According to r2SCAN+U, the (11-2) vanadium dioxide surface (C2/c, monoclinic) (on: cation) has a ΔE_O* (metal/metalloid ion site) of 1.00 eV.

According to r2SCAN+U, the (01-18) Ni29Ir2O32 surface (R-3m, rhombohedral) (on: cation) has a ΔE_O* (metal/metalloid ion site) of 0.29 eV.